Computed values

r2SCAN predicts that Pd5Cu4Al (P4/mmm) has a plasma energy of 5.12 eV, a Fermi velocity v_F (rms) of 7.50 ×10⁵ m/s, a bulk resistivity × electron mean free path of 14.8 ×10⁻¹⁶ Ω m², a plasma frequency along the direction where it is lowest of 4.88 eV, a largest principal value of ω_p of 5.23 eV and an electrical resistivity times electron mean free path (ρ·λ) for transport along the best axis of 13.5 ×10⁻¹⁶ Ω m².
r2SCAN predicts that ZrPd5Ge (P4/mmm) has a plasma energy of 2.87 eV, a Fermi velocity v_F (rms) of 4.50 ×10⁵ m/s, a bulk resistivity × electron mean free path of 34.3 ×10⁻¹⁶ Ω m², a plasma frequency along the direction where it is lowest of 2.75 eV, a largest principal value of ω_p of 2.93 eV and an electrical resistivity times electron mean free path (ρ·λ) for transport along the best axis of 31.8 ×10⁻¹⁶ Ω m².
r2SCAN predicts that V6SiC3 (P2_1/m) has a plasma energy of 2.65 eV, a Fermi velocity v_F (rms) of 2.30 ×10⁵ m/s, a bulk resistivity × electron mean free path of 17.9 ×10⁻¹⁶ Ω m², a plasma frequency along the direction where it is lowest of 2.24 eV, a largest principal value of ω_p of 3.02 eV and an electrical resistivity times electron mean free path (ρ·λ) for transport along the best axis of 12.8 ×10⁻¹⁶ Ω m².
r2SCAN predicts that NdScGe (I4/mmm) has a plasma energy of 2.16 eV, a Fermi velocity v_F (rms) of 2.95 ×10⁵ m/s, a bulk resistivity × electron mean free path of 33.8 ×10⁻¹⁶ Ω m², a plasma frequency along the direction where it is lowest of 1.48 eV, a largest principal value of ω_p of 2.44 eV and an electrical resistivity times electron mean free path (ρ·λ) for transport along the best axis of 26.7 ×10⁻¹⁶ Ω m².
r2SCAN gives Zr4Ge2CN (P-3m1) a plasma energy of 4.98 eV, a Fermi velocity v_F (rms) of 6.35 ×10⁵ m/s, a bulk resistivity × electron mean free path of 13.2 ×10⁻¹⁶ Ω m², a plasma frequency along the direction where it is lowest of 3.63 eV, a largest principal value of ω_p of 5.53 eV and an electrical resistivity times electron mean free path (ρ·λ) for transport along the best axis of 11.0 ×10⁻¹⁶ Ω m².
r2SCAN gives Nb3IrPt2 (P4/mmm) a plasma energy of 6.27 eV, a Fermi velocity v_F (rms) of 6.29 ×10⁵ m/s, a bulk resistivity × electron mean free path of 8.29 ×10⁻¹⁶ Ω m², a plasma frequency along the direction where it is lowest of 4.68 eV, a largest principal value of ω_p of 6.93 eV and an electrical resistivity times electron mean free path (ρ·λ) for transport along the best axis of 6.70 ×10⁻¹⁶ Ω m².
r2SCAN gives YPd6Zn5 (Cmmm) a plasma energy of 4.77 eV, a Fermi velocity v_F (rms) of 6.76 ×10⁵ m/s, a bulk resistivity × electron mean free path of 15.6 ×10⁻¹⁶ Ω m², a plasma frequency along the direction where it is lowest of 4.05 eV, a largest principal value of ω_p of 5.84 eV and an electrical resistivity times electron mean free path (ρ·λ) for transport along the best axis of 10.8 ×10⁻¹⁶ Ω m².
r2SCAN+rVV10 gives AgNb2Se2S4 (C2/m) a plasma energy of 2.18 eV, a Fermi velocity v_F (rms) of 2.41 ×10⁵ m/s, a bulk resistivity × electron mean free path of 31.2 ×10⁻¹⁶ Ω m², a plasma frequency along the direction where it is lowest of 0.69 eV, a largest principal value of ω_p of 3.44 eV and an electrical resistivity times electron mean free path (ρ·λ) for transport along the best axis of 14.3 ×10⁻¹⁶ Ω m².
r2SCAN+rVV10 gives KLiAg2Cl6 (P1) a plasma energy of 0.57 eV, a Fermi velocity v_F (rms) of 1.99 ×10⁵ m/s, a bulk resistivity × electron mean free path of 339 ×10⁻¹⁶ Ω m², a plasma frequency along the direction where it is lowest of 0.33 eV, a largest principal value of ω_p of 0.86 eV and an electrical resistivity times electron mean free path (ρ·λ) for transport along the best axis of 173 ×10⁻¹⁶ Ω m².
r2SCAN predicts that ScRu2Sn (P4/mmm) has a plasma energy of 4.84 eV, a Fermi velocity v_F (rms) of 5.87 ×10⁵ m/s, a bulk resistivity × electron mean free path of 12.6 ×10⁻¹⁶ Ω m², a plasma frequency along the direction where it is lowest of 4.65 eV, a largest principal value of ω_p of 5.22 eV and an electrical resistivity times electron mean free path (ρ·λ) for transport along the best axis of 10.9 ×10⁻¹⁶ Ω m².
r2SCAN predicts that CuGa3 (P4/mmm) has a plasma energy of 9.76 eV, a Fermi velocity v_F (rms) of 13.9 ×10⁵ m/s, a bulk resistivity × electron mean free path of 7.64 ×10⁻¹⁶ Ω m², a plasma frequency along the direction where it is lowest of 8.02 eV, a largest principal value of ω_p of 10.52 eV and an electrical resistivity times electron mean free path (ρ·λ) for transport along the best axis of 6.77 ×10⁻¹⁶ Ω m².
r2SCAN gives BaMg2Ni (Cmcm) a plasma energy of 3.51 eV, a Fermi velocity v_F (rms) of 4.26 ×10⁵ m/s, a bulk resistivity × electron mean free path of 18.9 ×10⁻¹⁶ Ω m², a plasma frequency along the direction where it is lowest of 2.75 eV, a largest principal value of ω_p of 3.86 eV and an electrical resistivity times electron mean free path (ρ·λ) for transport along the best axis of 15.2 ×10⁻¹⁶ Ω m².